Computed values

Crystal & Space group & System & Theory & Result & expt. \\
\hline
MoVSe4 (molybdenum vanadium selenide) & P-6m2 & - & r²SCAN+rVV10 & frequency of the lowest Γ-point optical mode (negative values denote imaginary frequencies) 24.34 cm-1 & - \\
TiAuGa intermetallic & F-43m & in the HfAuGa lattice & PET-OMAD-S (machine-learned potential) & frequency of the lowest Γ-point optical mode (negative values denote imaginary frequencies) 157.7 cm-1 & - \\
CeSH & P63/mmc & - & PBEsol & frequency of the lowest Γ-point optical mode (negative values denote imaginary frequencies) 101.2 cm-1 & - \\
COS & R3m & - & HSE06+D3 & frequency of the lowest Γ-point optical mode (negative values denote imaginary frequencies) 88.83 cm-1 & - \\
AgCuIn2Te4 (silver copper indium telluride) & I-42m & -2% biaxial strain parallel to (001) & r2SCAN & frequency of the lowest Γ-point optical mode (negative values denote imaginary frequencies) 36.06 cm-1 & - \\
Hg5STe4 & Imm2 & - & PBEsol & frequency of the lowest Γ-point optical mode (negative values denote imaginary frequencies) 18.28 cm-1; lattice thermal conductivity (κxx + κyy + κzz)/3 at 300 K 0.789 W/m·K; mean phonon thermal conductivity κph at 300 K, excluding phonon-isotope scattering 0.790 W/m·K & - \\
ferroelectric LiNbO3 & R3c & +2.4% uniaxial strain along [0001] & PBEsol & frequency of the lowest Γ-point optical mode (negative values denote imaginary frequencies) 149.5 cm-1; lattice thermal conductivity (κxx + κyy + κzz)/3 at 300 K 3.834 W/m·K; κL perpendicular to c at 300 K 3.409 W/m·K; lattice thermal conductivity κL along c at 300 K 4.684 W/m·K; mean phonon thermal conductivity κph at 300 K, excluding phonon-isotope scattering 3.839 W/m·K & unstrained LiNbO3 (R3c): thermal conductivity 4.6 W/(m K), thermal conductivity 4.5 W/(m K) (single crystal, in the basal plane, 300 K), thermal conductivity 4.4 W/(m K) (single crystal, along c, 300 K) \\
Co5Al4Sn intermetallic & P4/mmm & - & r2SCAN & frequency of the lowest Γ-point optical mode (negative values denote imaginary frequencies) 77.99 cm-1 & - \\